Calculated properties

Calculations on CsCuNpS3 [Cmcm, #63] with r2SCAN meta-GGA yield a density of 5.52 g/cm³ and a cohesive energy of 4.53 eV/atom.
With DFT (PBE), we obtain for MoNi3B4 [P6_3/m, #176] a density of 7.46 g/cm³, an energy above competing phases of 25 meV/atom, a cohesive energy of 6.02 eV/atom and a states at Fermi level of 0.45 per eV per atom.
With r2SCAN meta-GGA, we obtain for Sc2FeRh5B2 [P4/mbm, #127] a density of 8.65 g/cm³, an energy above competing phases of -52 meV/atom, a cohesive energy of 6.04 eV/atom and a states at Fermi level of 0.27 per eV per atom.
Calculations on Ba2Ru3ZnP4 [P4/nmm, #129] with r²SCAN+rVV10 yield a density of 6.37 g/cm³, an energy above competing phases of 7 meV/atom, a cohesive energy of 5.05 eV/atom and a states at Fermi level of 0.26 per eV per atom.
With r2SCAN meta-GGA, we obtain for Sc3Rh3Sn2 [P6_3/mcm, #193] (no spin) a density of 7.47 g/cm³, a cohesive energy of 5.08 eV/atom and a states at Fermi level of 0.601 per eV per atom.
With r2SCAN meta-GGA, we obtain for FeMoO4Cl [P4/nmm, #129] a density of 3.53 g/cm³, an energy above competing phases of -12 meV/atom and a cohesive energy of 5.08 eV/atom.
Calculations on Rb2CuInBr6 [Fm-3m, #225] with r²SCAN+rVV10 yield a density of 4.61 g/cm³ and a cohesive energy of 3.01 eV/atom.
With r²SCAN+rVV10, we obtain for CsAgHg2I6 [P1, #1] a density of 5.71 g/cm³, an energy above competing phases of -2 meV/atom and a cohesive energy of 2.04 eV/atom.
With r2SCAN meta-GGA, we obtain for BaGeN2 [Cmce, #64] a density of 5.96 g/cm³, an energy above competing phases of -88 meV/atom and a cohesive energy of 4.56 eV/atom.
Calculations on BiHg3I3 [P31m] with r²SCAN+rVV10 yield a density of 7.90 g/cm³, an energy above competing phases of 58 meV/atom and a cohesive energy of 1.54 eV/atom.
Calculations on lanthanum fluoride (LaF3) [P6_3/mmc, #194] with r2SCAN meta-GGA yield a density of 5.92 g/cm³, an energy above competing phases of 19 meV/atom and a cohesive energy of 6.13 eV/atom. As measured, LaF3 (P-3c1) has a cohesive energy of 6.13 eV per atom (heats of formation). As measured, LaF3 (hexagonal, P-3c1) has a density of 5.94 g/cm³.
With r²SCAN+U, we obtain for MgNi3Ge2O8 [R-3m, #166] a density of 5.63 g/cm³ and an energy above competing phases of -3 meV/atom.